First-principles data

| crystal | space group | theory | result |
|---|---|---|---|
| monoclinic HfZrN2 | Cm | PBE | cell volume V 380.8 Å³; number of atoms in the cell 32 |
| Nowotny–Juza LiMgAs | - | r²SCAN | cell volume V (Z = 4) 233.4 Å³ |